Calculated properties

| formula | space group | method | result |
|---|---|---|---|
| Ni2Si (nickel silicide) | Fm-3m, no. 225 | DFT (LDA) | unit cell volume 140.7 Å³; number of formula units Z 4; volume per atom 11.72 Å³ |
| TiH | Fm-3m | DFT-r2SCAN | conventional cell volume 72.72 Å³; number of atoms in the cell 8 |
| Na3AlSb2 (sodium aluminum antimonide) | Ibam, no. 72 | r²SCAN+rVV10 | cell volume 661.2 Å³; number of atoms in the cell 24 |
| ScFeCoSi2 (scandium iron cobalt silicide) | I-4m2, no. 119 | DFT-r2SCAN | unit cell volume (10 atoms) 135.5 Å³ |
| Zn15PdTe15 (zinc palladium telluride) | Pmn21, no. 31 | r²SCANh | unit cell volume (Z = 2) 1736 Å³ |
| Ru3As2 | P-3m1 | optB86b-vdW | unit cell volume (Z = 1) 76.93 Å³; volume per atom 15.39 Å³ |
| CeCsS2Cl | P21/m, no. 11 | r²SCAN+rVV10 | volume of the conventional unit cell (Z = 2) 329.1 Å³ |
| TiAs2O6F2 | P-3, no. 147 | HSE06+D3 | conventional cell volume (11 atoms) 156.8 Å³; volume per atom 14.26 Å³ |
| alpha-SnSe | Pnma, no. 62 | r²SCAN+rVV10 | cell volume V (Z = 4) 217.4 Å³ |
| intermetallic CoRuCu10 | Pm, no. 6 | PET-OMat-S (machine-learned potential) | unit cell volume 143.7 Å³; number of formula units Z 1 |
| Sr2ZrO4 (strontium zirconium oxide) | Pbam, no. 55 | DFT-r2SCAN | unit cell volume 209.7 Å³; number of atoms in the cell 14 |
| Hf3TiO8 (hafnium titanium oxide) | Fmm2, no. 42 | SevenNet-0 (machine-learned potential) | unit cell volume 529.3 Å³; number of formula units Z 4; volume per atom 11.03 Å³ |
| Rb3TeF | Pm-3m, no. 221 | DFT-PBEsol | conventional cell volume (Z = 1) 163.9 Å³ |
| Ba5B3O9F | Pnma, no. 62 | revPBE+D3 | cell volume (72 atoms) 1178 Å³; volume per atom 16.36 Å³ |
| K2Sn2PSb | P3m1 | MS2 | volume of the conventional unit cell 197.4 Å³; number of atoms in the cell 6; volume per atom 32.89 Å³ |
| Cd3Ga2Te6 (cadmium gallium telluride) | C2, no. 5 | DFT-r2SCAN | unit cell volume (22 atoms) 739.4 Å³ |